Simulation summary

Ba3Si2O4Te3 in R3m / HSEsol / total spin moment per formula unit 0.00 μB
GdZn2Ge2 (gadolinium zinc germanide) in I4/mmm / r2SCAN meta-GGA (remark: another spin order may be lower) / net magnetic moment 7.12 μB per formula unit
CuOF in C2/m / HISS (remark: another spin order may be lower) / magnetic moment 1.00 μB per formula unit
Ca4PbO5 (calcium lead oxide) in I4/m / HSE06 hybrid DFT / total spin moment 0.00 μB per formula unit
Cu2CoSiSe4 in Fmm2 / HSE06 hybrid DFT / magnetic moment per formula unit 0.00 μB
Li2HgO2 (lithium mercury oxide) in Fddd / r2SCAN meta-GGA / net magnetic moment 0.00 μB per formula unit
CdMn2SiO6 in P-3m1 / DFT (PBEsol) (remark: not the ground state) / magnetic moment 8.0 μB per formula unit
Fe3Al in Fm-3m / r2SCAN+rVV10 / total magnetic moment 7.00 μB per formula unit
Tl3CaPu2Te6 (thallium calcium plutonium telluride) in C2/m / r2SCAN+rVV10 / total magnetic moment per formula unit 0.00 μB
NaLiTeS3 in P21/c / r2SCAN meta-GGA / net magnetic moment 0.00 μB per formula unit
Fe-Ni compound Fe3Ni in R-3m / PBEsol+SOC / magnetic moment 8.48 μB per formula unit
Co-Ag compound CoAg in P-6m2 / DFT (PBEsol) (remark: another spin order may be lower) / magnetic moment 1.76 μB per formula unit
RbLi2PTe4 in I-42m / r2SCAN+rVV10 / magnetic moment 0.00 μB/formula unit
rock salt lanthanum monoselenide / r2SCAN meta-GGA / magnetic moment 0.00 μB per formula unit
Mn-Fe-Sn compound Mn2FeSn in F-43m / SCAN (remark: another spin order may be lower) / net moment per formula unit 9.35 μB
α-iodic acid / HSE06+D3 / net magnetic moment 0.00 μB per formula unit